Calculated properties

crystal, symmetry, system, theory, remark, result
Sn7Mg12Ba2, "P-3, trigonal", -, r2SCAN shifted to the HSE06 gap, -, "computed absorption threshold measured from the band-gap energy 0.47 eV; E_onset (direct absorption, α = 10/μm) 1.33 eV; direct optical absorption coefficient α at λ = 589 nm 70 per μm; ideal solar cell efficiency η (thickness L = 0.5 μm, direct absorption) 0.3 %"
Ga2SbP, I-42d, -, r2SCAN + spin-orbit coupling, "The undoped crystal's own electrons and holes change the coefficient by 10 μV/K or more up to 10¹⁸ per cm³ at 900 K, and the second set's often at heavier doping and lower temperature too. Those values hang on the gap, and on giving electrons and holes the same relaxation time. r2SCAN usually makes a gap too narrow. HSE06 gives these bands a gap of 1.53 eV", intrinsic S at T = 600 K (DOS scattering model) -26 μV K⁻¹; intrinsic S at T = 900 K (DOS scattering model) -59 μV K⁻¹
beta-gallium sesquioxide, "C2/m, monoclinic", Hf_Ga–S_O pair, HSE06 hybrid DFT, -, total magnetisation (charge state +3) 0 Bohr magnetons; total magnetisation (charge state +1) 0 Bohr magnetons
YBaSe2H, "P4/mmm, tetragonal", -, CAM-B3LYP, -, computed band gap 5.2 eV
ZnPtPdNi, "I-4m2, tetragonal", -, r2SCAN meta-GGA, -, 400–700 nm absorption cross section per volume of a sphere in water in the small-particle limit 14 μm²/μm³; 700–1350 nm absorption cross section per volume of a sphere in water in the small-particle limit 4.9 μm²/μm³
MnMgBi2S4Cl2, "C2/m, monoclinic", -, r2SCAN meta-GGA, -, m_e* 0.59 m0
Pb2B2O5, "P1, triclinic", hole-type charge carriers, HSE06 + spin-orbit coupling, -, "S (300 K, doping 1e+18 cm⁻³) 660 μV K⁻¹; S (300 K, doping 1e+19 cm⁻³) 462 μV K⁻¹; S (300 K, doping 1e+20 cm⁻³) 267 μV K⁻¹; S (300 K, doping 1e+21 cm⁻³) 85 μV K⁻¹"
ZnN2O2F4, "Pmmn, orthorhombic", -, HSE06 hybrid DFT, -, computed band gap 3.1 eV